First-principles data

orthorhombic YFeO₃ (Pnma)
functional: HSE06
theoretical min. direct gap: 3.66 eV
experiment: band gap = 2.58 eV

NaGdRe₄O₁₆·4H₂O (P4̄n2)
functional: HSE06
theoretical min. direct gap: 5.81 eV
theoretical band gap including spin-orbit coupling: 5.72 eV

Al₅As₃Se₃ (Pmm2)
functional: HSE06
theoretical min. direct gap: 2.07 eV
theoretical band gap including spin-orbit coupling: 2.06 eV

C₁₁H₁₈O₄ (P1̄)
functional: HSE06
theoretical min. direct gap: 6.60 eV
theoretical band gap including spin-orbit coupling: 6.60 eV

LaMgH₅ (Cmcm)
functional: HSE06
theoretical min. direct gap: 2.69 eV
theoretical band gap including spin-orbit coupling: 2.43 eV

HfAt₂O₇ (Cmcm)
functional: HSE06
theoretical min. direct gap: 4.01 eV
theoretical band gap including spin-orbit coupling: 3.03 eV
theoretical min. direct gap (incl. SOC): 3.14 eV

La₂AlSe₅ (Cm)
functional: r2SCAN+rVV10
theoretical min. direct gap: 1.29 eV

Li2PbGeS4 (I-42m)
functional: HSE06
theoretical min. direct gap: 3.09 eV

LiTlSe2 (I-42d)
functional: HSE06
theoretical min. direct gap: 1.64 eV
theoretical band gap including spin-orbit coupling: 1.50 eV

Na5Er4Si4O16F (I-4)
functional: HSE06
remark: 4f levels left out
theoretical min. direct gap: 6.79 eV

La₃AuSiSe₇ (P6₃)
functional: HSE06
theoretical min. direct gap: 2.42 eV
theoretical band gap including spin-orbit coupling: 2.11 eV
theoretical min. direct gap (incl. SOC): 2.38 eV

Tl₄SiO₄ (I4̄)
functional: HSE06
theoretical min. direct gap: 3.04 eV
theoretical band gap including spin-orbit coupling: 2.88 eV